DFT results

c-HfO2 by WC => conventional cell volume (12 atoms) 128.2 Å³
CaMnRuAs2 (space group I-4m2, no. 119) by r²SCAN => cell volume (10 atoms) 186.1 Å³
Hf2ZrGeO8 (space group P2, no. 3) by PBEsol => conventional cell volume (12 atoms) 156.7 Å³
EuAu5 (space group P6/mmm) by r²SCAN => volume of the unit cell (6 atoms) 126.1 Å³